Simulation summary

crystal & space group & method & remark & result \\
\hline
La$_{2}$Pd$_{2}$AlGa$_{3}$Ge$_{2}$ & C2, monoclinic & r2SCAN meta-GGA & - & cell volume V 392.3 Å³; number of atoms in the cell 20; volume per atom 19.62 Å³ \\
SnGe & F-43m & DFT-LDA & - & volume of the unit cell 222.3 Å³; number of formula units Z 4 \\
Al3Ga2NPAs3 & Cm & DFT (PBEsol) & - & cell volume (20 atoms) 388.9 Å³ \\
ZnMgSeTe & P3m1, trigonal & r2SCAN meta-GGA & - & unit cell volume (4 atoms) 111.1 Å³; volume per atom 27.78 Å³ \\
Ti$_{2}$Ga$_{5}$Ge & Cmmm, orthorhombic & r2SCAN meta-GGA & - & unit cell volume (16 atoms) 247.2 Å³; volume per atom 15.45 Å³ \\
CdIn$_{2}$SnN$_{4}$ & Pmc2$_{1}$, orthorhombic & r2SCAN meta-GGA & - & volume of the unit cell 499.5 Å³; number of atoms in the cell 32 \\
HfTi2O6 & Cm & r2SCAN meta-GGA & - & unit cell volume 211.0 Å³; number of formula units Z 2 \\
B$_{4}$As$_{3}$P & P$\bar{4}$3m, cubic & DFT (PBEsol) & - & conventional cell volume (8 atoms) 104.6 Å³ \\
zinc-blende ZnSe & F$\bar{4}$3m, cubic & DFT (PBE) & - & volume of the unit cell 190.6 Å³; number of atoms in the cell 8 \\
TiGeSi & C2/c, monoclinic & r2SCAN meta-GGA & - & unit cell volume (12 atoms) 178.8 Å³ \\
Li$_{6}$AgAuO$_{2}$ & P$\bar{6}$m2, hexagonal & r²SCAN50 & - & unit cell volume (10 atoms) 155.7 Å³ \\
Fr$_{8}$Hg$_{2}$As$_{3}$P & Pm, monoclinic & HSE06 hybrid DFT & - & volume of the unit cell (14 atoms) 700.8 Å³ \\
Nd2NiGa12 & P4/nbm & r2SCAN meta-GGA & - & cell volume V (Z = 2) 553.2 Å³; volume per atom 18.44 Å³ \\
Ba3HgFe4(SO4)8 & P-3 & r²SCAN+U & - & volume of the unit cell 647.0 Å³; number of atoms in the cell 48 \\
PbSnF6 & R-3 & r2SCAN meta-GGA & - & cell volume V (hexagonal axes, 24 atoms) 323.3 Å³ \\
MnPt$_{3}$O$_{6}$ & Cmmm, orthorhombic & r2SCAN meta-GGA & not the ground state & volume of the conventional unit cell (Z = 2) 228.2 Å³ \\
c-boron arsenide & - & r²SCAN+rVV10 & - & unit-cell volume 109.0 Å³; number of formula units Z 4 \\
RuPtP$_{4}$ & P2$_{1}$, monoclinic & r²SCAN+rVV10 & - & conventional cell volume (12 atoms) 184.0 Å³ \\
Co$_{2}$NiCuAl$_{4}$ & Amm2, orthorhombic & DFT (PBEsol) & - & cell volume (16 atoms) 188.2 Å³ \\
InPO$_{4}$ (indium phosphate) & I4$_{1}$/a, tetragonal & r2SCAN meta-GGA & - & unit cell volume (24 atoms) 243.6 Å³ \\
Cd$_{4}$Hg$_{2}$S$_{5}$Te & P3m1, trigonal & DFT (PBE) & - & conventional cell volume 333.8 Å³; number of atoms in the cell 12 \\
LaYO$_{3}$ (lanthanum yttrium oxide) & P$\bar{6}$m2, hexagonal & r²SCAN+D3(BJ) & - & cell volume 102.7 Å³; number of atoms in the cell 5; volume per atom 20.54 Å³ \\
MgZnCd$_{4}$O$_{6}$ & Cm, monoclinic & DFT (PBE) & - & cell volume 363.8 Å³; number of atoms in the cell 24 \\
SrAuO$_{2}$ & R$\bar{3}$m, rhombohedral & WC & - & volume of the conventional unit cell (hexagonal axes) 231.9 Å³; number of atoms in the cell 12; volume per atom 19.33 Å³ \\